First-principles data

According to optPBE-vdW, Cs₂KMoF₆ (cesium potassium molybdenum fluoride) (space group Fm3̄m) has a conventional cell volume (40 atoms) of 803.6 Å³.
At the r2SCAN+rVV10 level, Na₂PaCl₆ (sodium protactinium chloride) (space group P4₂/mnm) shows a unit cell volume (Z = 2) of 504.9 Å³.
According to SevenNet-0 (machine-learned potential), CaIn₂O₄ (calcium indium oxide) (space group I4/mmm) has a unit cell volume of 189.1 Å³ and a number of formula units Z of 2.
According to SCAN+rVV10, CaYTiPt₂ intermetallic (space group I4̄m2) has a unit cell volume (Z = 2) of 223.8 Å³.
At the WC level, InP (indium phosphide) (space group I4/mcm) shows a unit-cell volume of 330.8 Å³ and a number of formula units Z of 8.
According to DFT (r2SCAN), KRuO₃ (potassium ruthenium oxide) (space group Pm3̄m) has a unit cell volume (5 atoms) of 58.14 Å³.
At the rVV10 level, PbClI (space group P3m1) shows a unit-cell volume (Z = 1) of 109.2 Å³ and a volume per atom of 36.40 Å³.
At the DFT (PBE) level, rock-salt TiN (space group Fm-3m) shows a cell volume (8 atoms) of 76.58 Å³.
At the hybrid DFT (HSE06) level, ordered Ag₂Se₀.₅S₀.₅ (space group Amm2) shows a unit cell volume of 281.4 Å³ and a number of atoms in the cell of 12.
At the DFT (LDA) level, NiPtSi₄ (nickel platinum silicide) (space group P4/mmm) shows a unit cell volume of 85.82 Å³ and a number of formula units Z of 1.
According to r2SCAN+rVV10, Ti6ON2 (space group P42/mnm) has a unit cell volume (Z = 2) of 219.1 Å³.
At the optB88-vdW level, Cs2PdBr3Cl (space group Amm2) shows a unit cell volume (Z = 2) of 563.9 Å³ and a volume per atom of 40.28 Å³.
According to hybrid DFT (HSE06), Cu₃In intermetallic (space group Pm3̄m) has a unit cell volume (4 atoms) of 57.22 Å³.
At the DFT (r2SCAN) level, CdBe3Se3Te (space group R3m) shows a cell volume (hexagonal axes) of 510.7 Å³ and a number of atoms in the cell of 24.
According to r2SCAN+rVV10, Rb3LiCu2Br8 (space group P-3m1) has a volume of the unit cell of 431.8 Å³, a number of formula units Z of 1 and a volume per atom of 30.84 Å³.
According to DFT (PBE), NaScF4 (space group R-3m) has a cell volume V (hexagonal axes) of 228.6 Å³ and a number of atoms in the cell of 18.
At the DFT (PBEsol) level, Pb₂Ge₂STe₃ (space group R3m) shows a unit cell volume (hexagonal axes) of 667.5 Å³, a number of atoms in the cell of 24 and a volume per atom of 27.81 Å³.
At the PBE+D3 level, Ba₂BiFeS₅ (barium bismuth iron sulfide) (space group Pnma) shows a cell volume V of 918.7 Å³ and a number of atoms in the cell of 36.
At the hybrid DFT (HSE06) level, Mg₄Pt₂GaSi (magnesium platinum gallium silicide) (space group P6̄m2) shows a cell volume (Z = 1) of 138.2 Å³.
At the DFT (PBEsol) level, PtCuAl intermetallic (space group P3m1) shows a unit-cell volume of 41.47 Å³ and a number of formula units Z of 1.
According to DFT (r2SCAN), FrUTaO₆ (francium uranium tantalum oxide) (space group P4₁22) has a volume of the unit cell (36 atoms) of 633.6 Å³.
At the DFT (LDA) level, Ir₂Pt intermetallic (space group I4/mmm) shows a unit-cell volume of 84.88 Å³, a number of formula units Z of 2 and a volume per atom of 14.15 Å³.
According to DFT (PBEsol), KGaTe₂ (potassium gallium telluride) (space group Cccm) has a cell volume V (16 atoms) of 556.3 Å³.
According to DFT (r2SCAN), K2Hg2O2(O2) (space group Cmmm) has a volume of the conventional unit cell of 285.9 Å³ and a number of formula units Z of 2.